Computed values

FeYGe2 (Cmcm) / PBEsol / unit-cell volume (16 atoms) 278.9 Å³
1T-hafnium disulfide / rev-vdW-DF2 / unit-cell volume 65.93 Å³ / number of atoms in the cell 3
Al7Ag (Pmmm) / HSE06 / unit-cell volume 132.2 Å³ / number of atoms in the cell 8
SnICl (Pnma) / r²SCAN+rVV10 / unit-cell volume 364.4 Å³ / number of atoms in the cell 12
Au2Mo3Si4 (I4/mmm) / r2SCAN / unit-cell volume 262.3 Å³ / number of atoms in the cell 18
BAl3N4 (Cm) / PET-OMat-S+D3(BJ) (machine-learned potential) / unit-cell volume 294.3 Å³ / number of atoms in the cell 32
CaZnO2 (P3m1) / rigid-ion Morse (force field) (remark: doubtful: it relaxed to a cell whose proportions differ from the given one's by over 8%) / unit-cell volume (Z = 1) 59.88 Å³
Al4InP2As3 (Imm2) / PBEsol / unit-cell volume 456.0 Å³ / number of atoms in the cell 20 / volume per atom 22.80 Å³
SnMnNa2S4 (I-4) / r2SCAN / unit-cell volume (16 atoms) 406.6 Å³
Mg7K (P-6m2) / PET-OMat-S (machine-learned potential) / unit-cell volume 211.8 Å³ / number of formula units Z 1 / volume per atom 26.48 Å³
Ba2LiGaO4 (P4/mmm) / SevenNet-0 (machine-learned potential) / unit-cell volume 132.0 Å³ / number of atoms in the cell 8
Pb3Te2Se (Imm2) / r²SCAN+rVV10 / unit-cell volume (12 atoms) 390.4 Å³
Zr2Ge (P-62m) / r2SCAN / unit-cell volume (9 atoms) 183.2 Å³
Ge3Si5 (R3m) / HSE06 / unit-cell volume (hexagonal axes, 24 atoms) 505.8 Å³ / volume per atom 21.08 Å³
Al3PtLa2CaGe2 (Amm2) / HSE06 / unit-cell volume 392.3 Å³ / number of atoms in the cell 18
ReVF6 (P4/m) / r²SCAN+U / unit-cell volume (Z = 1) 122.3 Å³
Co4Mn3Ge2 (P-3m1) / r2SCAN / unit-cell volume (9 atoms) 107.8 Å³
SnNiNb (F-43m) / MACE-MPA-0 (machine-learned potential) / unit-cell volume 214.8 Å³ / number of atoms in the cell 12
HgBaGe2O6 (P-1) / r2SCAN / unit-cell volume 913.2 Å³ / number of atoms in the cell 60
NbScSi (I4/mmm) / r2SCAN / unit-cell volume 221.6 Å³ / number of atoms in the cell 12 / volume per atom 18.47 Å³
NiYAs (P-6m2) / r2SCAN / unit-cell volume 54.72 Å³ / number of formula units Z 1 / volume per atom 18.24 Å³
Na3WO4Cl (P4/nmm) / HSE06+D3 / unit-cell volume (18 atoms) 286.4 Å³
Zn2IrSc (Fm-3m) / PBE / unit-cell volume (16 atoms) 246.4 Å³
GaAlO3 (R-3) / SevenNet-l3i5+D3(BJ) (machine-learned potential) / unit-cell volume (hexagonal axes, 30 atoms) 276.6 Å³ / volume per atom 9.220 Å³
GaNa2F5 (P4/mmm) / PBEsol / unit-cell volume 117.1 Å³ / number of atoms in the cell 8
AlScMgO4 (P2/m) / HSE06 / unit-cell volume (14 atoms) 149.9 Å³
Tl3Pd4 (R-3) / r2SCAN / unit-cell volume (hexagonal axes) 790.6 Å³ / number of atoms in the cell 42
ZnSnO3 (zinc metastannate) (Cm) / PBE / unit-cell volume 263.9 Å³ / number of formula units Z 4
HfNa2S3 (Fddd) / r²SCANh / unit-cell volume 1972 Å³ / number of atoms in the cell 96 / volume per atom 20.54 Å³
Y2MgAl (P4/mmm) / HSE12s / unit-cell volume 101.7 Å³ / number of formula units Z 1
Ge2BiSb3Se8 (C222) / PET-OMAD-S (machine-learned potential) / unit-cell volume (28 atoms) 719.9 Å³
tetragonal potassium borohydride / vdW-DF-cx / unit-cell volume 144.7 Å³ / number of formula units Z 2